[r2SCAN] HfRhAu (P4/nmm): avg. Im ε_inter for λ from 800 to 2500 nm = 26
[r2SCAN] Ca3Ni2P3 (Cmcm, no. 63): avg. Im ε_inter for λ from 800 to 2500 nm = 12
[r2SCAN] Cr3V (Cmcm, no. 63): avg. Im ε_inter for λ from 800 to 2500 nm = 13
[r2SCAN] CDy5Ge3 (P6_3/mcm, no. 193): avg. Im ε_inter for λ from 800 to 2500 nm = 22
[r2SCAN] Mo2Ni6P3 (Pmmn, no. 59): avg. Im ε_inter for λ from 800 to 2500 nm = 48
[r2SCAN] As2CaCePt2 (P-3m1, no. 164): avg. Im ε_inter for λ from 800 to 2500 nm = 23
[r2SCAN] GaTa3 (Cmcm, no. 63): avg. Im ε_inter for λ from 800 to 2500 nm = 46
[r2SCAN] AlCo2La2Mg3 (Cm, no. 8): avg. Im ε_inter for λ from 800 to 2500 nm = 28
[r2SCAN] Ru3Sc5 (P4/mmm, no. 123): avg. Im ε_inter for λ from 800 to 2500 nm = 32
[r2SCAN] CrO4Pd (I4_1md, no. 109): avg. Im ε_inter for λ from 800 to 2500 nm = 8.9
[r2SCAN] Ag2Ge2LaSr (P-3m1, no. 164): avg. Im ε_inter for λ from 800 to 2500 nm = 22
[r2SCAN] MoPt6Rh5 (Immm, no. 71): avg. Im ε_inter for λ from 800 to 2500 nm = 101
[r2SCAN+rVV10] uranium antimonide (USb) (R-3m, no. 166): avg. Im ε_inter for λ from 800 to 2500 nm = 15
[r2SCAN] Sr3IrGe3 (Cmcm): avg. Im ε_inter for λ from 800 to 2500 nm = 14
[r2SCAN] MgOScY2 (P4/mmm, no. 123): avg. Im ε_inter for λ from 800 to 2500 nm = 20
[r2SCAN] Pt4B (R-3m): avg. Im ε_inter for λ from 800 to 2500 nm = 52
[r2SCAN+rVV10] Ag2AlBaTe4 (I-42m, no. 121): avg. Im ε_inter for λ from 800 to 2500 nm = 5.7
[r2SCAN] La2Sn2Zn (C2/m, no. 12): avg. Im ε_inter for λ from 800 to 2500 nm = 26
[r2SCAN] Ga3Pd2Y (P6/mmm, no. 191): avg. Im ε_inter for λ from 800 to 2500 nm = 25
[r2SCAN] CaNiSi3 (I4mm, no. 107): avg. Im ε_inter for λ from 800 to 2500 nm = 36
[r2SCAN] ordered IrGa0.2Al0.8 (P4/mmm, no. 123): avg. Im ε_inter for λ from 800 to 2500 nm = 25
[r2SCAN] W2B3 (Imm2): avg. Im ε_inter for λ from 800 to 2500 nm = 35
[r2SCAN] TbB2 (P6/mmm): avg. Im ε_inter for λ from 800 to 2500 nm = 2.2
[r2SCAN] Ge2Mg8Pt (C2/m, no. 12): avg. Im ε_inter for λ from 800 to 2500 nm = 34